First-principles data

monoclinic CoO5RuSr (C2/c, No. 15) was studied in r2SCAN+U, where its total magnetic moment equals 1.00 μB per formula unit.
Within r2SCAN meta-GGA, hexagonal Rh3Th7 (P6_3mc, No. 186) is found to have a net magnetic moment per formula unit of 0.00 μB.
Within r2SCAN+rVV10, MgBe2N2 (I4/mcm) is found to have a magnetic moment per formula unit of 0.00 μB.
Within rev-vdW-DF2, PbMgSe2 (Pmn21) is found to have a magnetic moment of 0.00 μB per formula unit.
orthorhombic As2Nb2RhTc (Pmc2_1, No. 26) was studied in r2SCAN meta-GGA, where its total spin moment per formula unit equals 0.00 μB.
Within r2SCAN+rVV10, Al(PF6)3 (R32) is found to have a total spin moment per formula unit of 0.00 μB.
Within GGA-PBEsol, tetragonal Co4Fe7Ni3 (P4/mmm, No. 123) (remark: another spin order may be lower) is found to have a magnetic moment of 27.9 μB per formula unit.
monoclinic FeNpSi2 (P2_1/m, No. 11) was studied in r2SCAN meta-GGA, where its magnetic moment equals 0.00 μB per formula unit.
Within r2SCAN meta-GGA, Mg2MnRuN4 (C2221) is found to have a net moment of 0.00 μB/formula unit.
Within r2SCAN meta-GGA, double perovskite O6OsSr2Y is found to have a net magnetic moment per formula unit of 0.00 μB.
monoclinic NiP6Rh (C2/m, No. 12) was studied in r2SCAN meta-GGA, where its net magnetic moment equals 0.2 μB per formula unit.
tetragonal F5K3Ni (P4/mbm, No. 127) was studied in PBE+U (remark: another spin order may be lower), where its total magnetic moment equals 2.00 μB per formula unit.
Ni2FeF6 (P42/mnm) was studied in r2SCAN+U, where its magnetic moment equals 0.00 μB/formula unit.
cubic Ga2Li2Rh3Ru (Pn-3m, No. 224) was studied in r2SCAN meta-GGA, where its total magnetic moment equals 1.34 μB per formula unit.
tetragonal Lu2N3Zr (I4/mmm, No. 139) was studied in r2SCAN meta-GGA, where its net magnetic moment equals 0.00 μB/formula unit.
cubic NTi3Zn2 (P4_132, No. 213) was studied in r2SCAN meta-GGA, where its total spin moment equals 2.26 μB per formula unit.